Calculations on Ti4HfN4 (space group I4/m) with r²SCAN yield an elastic shear modulus of 140 GPa and a modulus of elasticity in tension of 352 GPa.

With r²SCAN, we obtain for CoNi8Ir2 (space group C2/m) a saturation magnetization of 0.85 T and a spin polarization ratio at the Fermi level of -61 %.

With r²SCAN, we obtain for SrNbB2O6 (space group P-1) a stiffness coefficient c11 of 215 GPa, a stiffness coefficient c12 of 94.7 GPa, a stiffness coefficient c13 of 76.5 GPa, a stiffness coefficient c22 of 225 GPa, a stiffness coefficient c23 of 87.0 GPa and a stiffness coefficient c33 of 113 GPa.

Calculations on R3m MoS2(0001) on Pm-3m Rb3AuO(110) with r2SCAN+rVV10 yield a separation work of 0.38 J/m2 and a d_min (film–substrate) of 3.25 angstrom.

With rev-vdW-DF2, we obtain for VSe2 (space group P-3m1) (spins alternating (10-11) planes) (remark: doubtful) a magnetization M of 0.00 μB/atom.

With r2SCAN+rVV10, we obtain for MnZr6I12 (space group R-3) an absolute value of the nuclear quadrupole coupling constant of zirconium of 11.4 MHz and a max. NQR freq. (Zr) of 3.31 MHz.

With r²SCAN, we obtain for Al6GaZn2 (space group C2/m) an average Bader charge of Zn of -0.46 e, an average Bader charge of Ga of -0.76 e and an average Bader charge of Al of 0.28 e.

Calculations on Pd4Cu3SrO12 (space group Im-3) with r2SCAN+U yield a reflectivity at 450 nm of 42 %, a reflectivity at 550 nm of 41 %, a reflectivity at 633 nm of 39 % and a reflectivity at 650 nm of 39 %.

Calculations on a-Hf–Si–Zr–O (20.7 at.% Hf, 9 at.% Si, 3.7 at.% Zr and 66.7 at.% O) with r2SCAN+rVV10 (remark: a learned potential made the glass) yield a density of 6.95 g/cc.

Calculations on the junction between Al0.125Ga0.875As and In0.0625Ga0.9375As (substrate: In0.375Al0.625P(001)) with HSE06+SOC yield a conduction band offset ΔEc (positive if lower in Al0.125Ga0.875As) of -0.144 eV, a valence band offset ΔEv (positive if lower in In0.0625Ga0.9375As) of -0.106 eV, a calculated bandgap of Al0.125Ga0.875As of 1.47 eV and a calculated bandgap of In0.0625Ga0.9375As of 1.22 eV.

Calculations on SrBaAs4 (space group Pm) with r2SCAN+rVV10 yield an imaginary part of the interband dielectric function at 3 eV of 10 and an imaginary part of the interband dielectric function at 5 eV of 9.5.

With PET-OMat-S (machine-learned potential), we obtain for Ac2SeSBr2 (space group P-4m2) (+1.5% isotropic strain within the (001) plane) an average volume per atom of 34.2 Å³ per atom.

Calculations on SiWO5 (space group C2/c) with HSE06 yield a calculated max. energy gap near EF of 3.847 eV and a calculated energy separation between the highest filled and lowest empty states of 3.847 eV.

Calculations on Au2Rh7La3 (space group R-3m) with r²SCAN yield an elastic shear modulus of 46.9 GPa, a modulus of elasticity in tension of 128 GPa, a Poisson ratio of 0.36, a density of 11.3 g/cc, a modulus of hydrostatic compression of 152 GPa and a universal elastic anisotropy (AU) of 0.91.

Calculations on 2H beta-gallium monoselenide (starting from the P63/mmc structure) with PET-OMAD-S+D3(BJ) (machine-learned potential) yield an E_form of -0.52 eV/atom. In experiments on GaSe (phase not stated), the formation enthalpy is -35 kcal/mol (298 K, combustion calorimetry).

With r2SCAN+rVV10 with HSE06 band edges, we obtain for a native indium interstitial in tetragonal AISe (remark: further charges may be stable) a number of unpaired electrons (q = +3) of 0.00, a number of unpaired electrons (q = +2) of 1 and a number of unpaired electrons (q = +1) of 0.00.

Calculations on the (12-1) surface of LiYSiO4 (space group P21/c) (ending in Li over O, O, 2 O, 2 O, O, O and LiY2Si2, from the bulk band edges) with r²SCAN yield an E_vac − E_CBM of 0.95 eV.

Calculations on C8H10Mn3N8O10 (space group P21/c) with r2SCAN+rVV10 yield a heat capacity per unit mass at constant volume and 298 K of 0.892 kJ/(kg K).

Calculations on GaRbH3 (space group Imm2) with r²SCAN yield an energy above the convex hull of 33 meV per atom, a cohesive energy of 2.37 eV/atom and a density of 2.66 g/cc.

Calculations on Sr5Cr2N7 (space group P-1) with r²SCAN yield an average electron effective mass of 2.30 mₑ.

With r²SCAN, we obtain for GaMnPd2 (space group I4/mmm) a DOS at the Fermi level of 0.38 per eV per atom.

With HSE06, we obtain for CdRb2Cs2Sb2 (space group R-3m) a calculated band-gap energy of 1.27 eV.

With r²SCAN, we obtain for the (100) surface of BaSeO4 (space group Pnma) (ending in O over Ba, from the bulk band edges) a surface ionisation energy of 6.24 eV.

Calculations on NdNO5H2 (space group P-1) with r2SCAN+rVV10 yield an average volume per atom of 10.5 Å³ per atom.

Calculations on the SnZrZn12Ba12S28(211) surface (space group I4/m) with r²SCAN yield a specific surface energy of 0.52 J/m2.

With HSE06, we obtain for an interstitial hydrogen atom in calcium magnesium disilicate (space group C2/c) a charge-state transition level (1+/1−) referenced to the VBM of 4.04 eV and a charge-state transition level (1+/1−) under the CBM of 2.46 eV.

With r²SCAN, we obtain for a self-trapped hole in fergusonite LuNbO4 (space group C2/c) an E_trap of 0.30 eV, an energy level above the valence band maximum of 1.17 eV and an energy cost of the lattice distortion of 0.87 eV.

With r2SCAN+D3(BJ)-ATM, we obtain for InPt2CdBa (space group F222) an average volume per atom of 23.7 Å³ per atom.

With PBEsol, we obtain for the Pd3CrTi4(110) surface (space group P4/mmm) (thickness t = 10.3 Å) a work function Φ of 4.29 eV.

Calculations on a selenium antisite on the cadmium site in Cd2SeS (space group P-4m2) with HSE06 (remark: further charges may be stable) yield a charge-state transition level (2+/1+) referenced to the VBM of 0.21 eV, a charge-state transition level (2+/1+) under the CBM of 1.55 eV, a charge-state transition level (1+/0) referenced to the VBM of 0.48 eV and a charge-state transition level (1+/0) under the CBM of 1.27 eV.

With r2SCAN+rVV10, we obtain for a-Al–Hf–Sc–O (18.9 at.% Al, 11 at.% Hf, 7.9 at.% Sc and 62.2 at.% O) (remark: a learned potential made the glass) a density of 5.49 g/cc.

Calculations on the (211) surface of TiW2Fe (space group Fm-3m) with r²SCAN yield a work function Φ of 3.93 eV.